Calculations on L10 PtZn in P4/mmm (at 2.5 GPa) with DFT (PBEsol) yield a lowest ω_opt(Γ) (< 0 if imaginary) of 165.9 cm⁻¹, a mean linear expansion coefficient α at 300 K of 10.10 ppm/°C, a Grüneisen coefficient at a temperature of 300 K of 2.274, a C_P(T = 300 K) of 49.00 J/(mol K) and an entropy at 298.15 K of 73.48 J/(mol K).